trigonal YF3 [P-3c1], substitutional Hf on the Y site
functional: HSE
transition level above valence band (+1/0): 8.11 eV
transition level below conduction band (+1/0): 1.91 eV
transition level above valence band (-2/-3): 8.94 eV
transition level below conduction band (-2/-3): 1.08 eV

RbK(NO3)2 [C2/c]
functional: r²SCAN
electron density of states mass: 2.6 m_e
effective density of conduction states at 300 K: 1.1e+20 per cm³
distance to the next conduction band: 0.26 eV
hole mass: 7.0 m_e
hole density of states mass: 7.7 m_e
effective density of valence states at 300 K: 5.3e+20 per cm³

tetragonal FePdPtAg [P4mm]
functional: r²SCAN
wavelength (dip in reflectance): 560 nm
reflectance (dip in reflectance): 56 %

tetragonal Ho2MgSn2 [P4/mbm]
functional: r2SCAN+rVV10
ratio of the second-greatest to the greatest of the three principal plasma energies: 0.81
share of sunlight that a flat surface absorbs: 51 %
transmittance of daylight through a film 10 nm thick: 23 %
plasmonic quality −ε1/ε2 at 633 nm: 0.00
reflectance at 633 nm: 52 %
contrast of the reflectance between polarisations at 633 nm: 9 points

Tb3In5S12 [P21/m]
functional: HSE
remark: 4f levels left out
computed band gap: 2.39 eV

AgCd2GaS4 [Pmn21], Ni substituting for Ga, 1 in 4
functional: optB88-vdW
net spin moment of the cell: 3 μB
largest spin moment on one atom: 1.399 μB

BaMgSi [Pnma], at 600 K
functional: r²SCAN
cubic forces at classical thermal displacements percent of harmonic: 26
four phonon percent of heat carrying phonons scattering: 15
tunnelling percent of conductivity: 14

monoclinic Rb3AcBr6 [P2_1/c]
functional: r2SCAN+rVV10
computed least direct gap with spin-orbit coupling: 4.99 eV

tetragonal Ba2PdPt4Ge3 [P-4m2]
functional: r²SCAN
states at the Fermi level per eV per atom of its element (Ba 5d): 0.38
states at the Fermi level per eV per atom of its element (Pd 4d): 0.47
states at the Fermi level per eV per atom of its element (Pt 5d): 0.37
states at the Fermi level per eV per atom of its element (Ge 4s): 0.063
states at the Fermi level per eV per atom of its element (Ge 4p): 0.55

triclinic ordered CuIn0.5Al0.5Se1.5S0.5(11-1) [P1]
functional: r²SCAN
surface energy: 0.47 J/m2

tetragonal LiBaHgGaPo4 [I-4]
functional: HSE06+D3
computed least direct gap: 0.61 eV
density: 7.96 g/cm³
energy above competing phases: 47 meV/atom

orthorhombic ordered CdTe0.75Se0.25 [Pmm2], conduction electrons
functional: r2SCAN + SOC
highest power factor over relaxation time (300 K): 1.1 ×10¹⁰ W/(m K² s)
highest power factor over relaxation time (600 K): 3.1 ×10¹⁰ W/(m K² s)
highest power factor over relaxation time (900 K): 5.7 ×10¹⁰ W/(m K² s)

hexagonal La3TiAs5 [P6_3/mcm]
functional: r2SCAN + SOC
remark: The undoped crystal's own electrons and holes change the coefficient by 10 μV/K or more up to 10²¹ per cm³ at 300 K, up to 10²¹ at 600 K and up to 10²¹ at 900 K, and the second set's often at heavier doping and lower temperature too. Those values hang on the overlap, and on giving electrons and holes the same relaxation time. r2SCAN can close a real gap. HSE06 gives these bands no gap
undoped Seebeck coefficient (a, 300 K): 29 μV/K
undoped Seebeck coefficient (a, 600 K): 49 μV/K
undoped Seebeck coefficient (a, 900 K): 56 μV/K
undoped Seebeck coefficient (c, 300 K): 11 μV/K
undoped Seebeck coefficient (c, 600 K): 16 μV/K
undoped Seebeck coefficient (c, 900 K): 20 μV/K

orthorhombic Zn2BeO3 [Imm2], substitutional Cl on the O site, site 2b at 0 0.5 0.3
functional: r2SCAN with HSE06 band edges
remark: further charges may be stable
transition level above valence band (+1/0): 3.52 eV
transition level below conduction band (+1/0): 0.06 eV

orthorhombic Cs(O2)4 [Immm]
functional: r2SCAN+rVV10 shifted to the HSE06 gap
refractive index at long wavelengths: 2.14
electronic permittivity: 4.56
birefringence at long wavelengths: 0.698
birefringence at 589 nm: 5.786
onset of direct absorption at 1 per μm: 1.51 eV

monoclinic CaLaZnSbO6 [Cm]
functional: HISS+SOC
mean electron effective mass: 0.44 m_e

tetragonal Cu2Ge [P4/nmm]
functional: r²SCAN
remark: metallic, and in good metals electrons carry most of the heat
bulk over shear modulus: 4.42
longitudinal sound speed: 4.42 km/s
transverse sound speed: 1.84 km/s
mean sound speed: 2.08 km/s
Debye temperature: 260 K
minimum lattice thermal conductivity: 0.79 W/(m K)

orthorhombic Ag2SnTe2Se [Cmc2_1], Se-on-Te antisite defect, in the growth that favours it most
functional: r2SCAN+rVV10 with HSE06 band edges
formation energy with Fermi level at valence band top (charge 0): 0.05 eV

monoclinic SrPd2Al8 [C2/m]
functional: r²SCAN
electrons per atom (filled shells, Pd 4d): 9.3
band centre from the Fermi level (filled shells, Pd 4d): -4.28 eV
electrons per atom (filled shells, Al 3p): 2.2
band centre from the Fermi level (filled shells, Al 3p): -3.41 eV

Rb2LiNbS4 [P-1], (001) surface, ending in Rb over S, from the bulk band edges
functional: r2SCAN+rVV10
surface electron affinity: 2.03 eV

monoclinic Rb2NaRhI2Br4 [C2/m]
functional: TASK
remark: doubtful
mean electron effective mass: 1.49 m_e

monoclinic Na3VF6(010), top layer F, then F
functional: r2SCAN+U
surface energy: 0.53 J/m2

nickelaustinite CaNi(AsO4)(OH)
functional: r2SCAN+U
isochoric specific heat at 298 K: 0.605 J/(g K)

cubic ordered Cd0.875Zn0.125Te [F-43m], Zn 2p3/2 core level
functional: HSE
binding energy from the valence band top: 1018.67 eV

triclinic AgBSe2 [P-1], conduction electrons
functional: r2SCAN + SOC
Seebeck coefficient at 300 K (doping 1e+18 per cm³): -411 μV/K
Seebeck coefficient at 300 K (doping 1e+19 per cm³): -221 μV/K
Seebeck coefficient at 300 K (doping 1e+20 per cm³): -82 μV/K
Seebeck coefficient at 300 K (doping 1e+21 per cm³): -21 μV/K

Mg2In4SeS7 [Cm]
functional: HSE
computed least direct gap: 1.76 eV

orthorhombic Pu(HF2)F2 [Cmcm]
functional: r2SCAN+U
largest spin moment within a sphere: 4.41 μB

monoclinic LaRhSn3 [P2/m]
functional: r²SCAN
mean Bader charge (La): 1.53 e
mean Bader charge (Rh): -1.12 e
mean Bader charge (Sn): -0.14 e

tetragonal LaAu2Ga2 [I4/mmm]
functional: SOGGA
lowest optical phonon at the zone centre (negative if imaginary): 24.51 cm⁻¹

tetragonal CaLaN [P4/nmm]
functional: r2SCAN+rVV10
quadrupole coupling size (La): 71.2 MHz
highest NQR line (La): 15.2 MHz
field gradient Vzz (N): 0.12 ×10²¹ V/m²
field gradient's asymmetry (N): 0.00
quadrupole coupling size (N): 0.059 MHz
highest NQR line (N): 0.044 MHz

triclinic C3H4N8O4 [P-1]
functional: r2SCAN+rVV10
hole mass (at 15° from [101]): 19 m_e
hole mass (at 17° from b): 38 m_e

Hf2CoSn2 [C2/m]
functional: r²SCAN
states at Fermi level with spin-orbit coupling: 0.49 per eV per atom